r²SCAN run on K₂NaVOF₅ (space group I4mm, No. 107) finished: cell volume = 280.6 Å³, number of formula units Z = 2
revPBE run on CdZnGe₂O₆ (space group R3, No. 146) finished: volume of the conventional unit cell (hexagonal axes) = 344.9 Å³, number of formula units Z = 3
r²SCAN run on Zn₃Cd₃Se₂Te₄ (space group P3m1, No. 156) finished: unit cell volume = 357.6 Å³, number of atoms in the cell = 12
Stillinger-Weber (force field) run on CdZn₂Te₃ (space group P3m1, No. 156) finished: unit cell volume (Z = 1) = 180.8 Å³